{"compound": "rhombohedral ZnSiF6·6H2O", "space_group": "R-3", "method": "r²SCAN+rVV10", "energy above hull [meV/atom]": 0.0, "cohesive energy [eV/atom]": 3.93, "density [g/cm³]": 2.33, "lab value": "density = 2.15 g/cm³ (trigonal, I6_1 type)"}
{"compound": "NaMg2InSe4", "space_group": "I-42m", "method": "r²SCAN+rVV10", "energy above hull [meV/atom]": 50, "cohesive energy [eV/atom]": 3.47, "density [g/cm³]": 3.74}
{"compound": "C7H13Cl2N3O2", "space_group": "P21", "method": "r²SCAN+rVV10", "energy above hull [meV/atom]": 182, "cohesive energy [eV/atom]": 4.37, "density [g/cm³]": 1.54}
{"compound": "trigonal Nb3SI3Cl4", "space_group": "P3m1", "method": "r²SCAN+rVV10", "energy above hull [meV/atom]": 34, "cohesive energy [eV/atom]": 4.25, "density [g/cm³]": 4.81, "formation energy with spin-orbit coupling [eV/atom]": -1.241}
{"compound": "trigonal K3V3O8", "space_group": "P-3m1", "method": "r²SCAN+U", "energy above hull [meV/atom]": 0.0, "density [g/cm³]": 3.25}
{"compound": "triclinic C20H32Ag2N6O6P2", "space_group": "P-1", "method": "r²SCAN+rVV10", "energy above hull [meV/atom]": 270, "cohesive energy [eV/atom]": 4.48, "density [g/cm³]": 2.00}
{"compound": "monoclinic BaCr4S7", "space_group": "P2_1/c", "method": "r2SCAN", "energy above hull [meV/atom]": 8, "cohesive energy [eV/atom]": 4.36, "density [g/cm³]": 4.10}
{"compound": "Na3ErBi2Se6", "space_group": "C2/m", "method": "r²SCAN+rVV10", "remark": "4f levels left out", "energy above hull [meV/atom]": 3, "density [g/cm³]": 6.05, "formation energy with spin-orbit coupling [eV/atom]": -1.187}
{"compound": "orthorhombic Sb4O4(SO4)(OH)2", "space_group": "Pca2_1", "method": "r2SCAN", "energy above hull [meV/atom]": 0.0, "cohesive energy [eV/atom]": 4.09, "density [g/cm³]": 4.59, "formation energy with spin-orbit coupling [eV/atom]": -1.360, "lab value": "density = 4.69 g/cm³ (klebelsbergite, calculated from X-ray cell)"}
{"compound": "K2TiTeSe2", "space_group": "Cmcm", "method": "r²SCAN+rVV10", "energy above hull [meV/atom]": 0.0, "cohesive energy [eV/atom]": 3.79, "density [g/cm³]": 3.70, "formation energy with spin-orbit coupling [eV/atom]": -1.343}
{"compound": "K2Na4Be2O5", "space_group": "P42/mnm", "method": "r2SCAN", "energy above hull [meV/atom]": 0.0, "cohesive energy [eV/atom]": 4.07, "density [g/cm³]": 2.55}
{"compound": "tetragonal FeTiNbO6", "space_group": "P4_2nm", "method": "r²SCAN+U", "energy above hull [meV/atom]": 23, "density [g/cm³]": 4.95}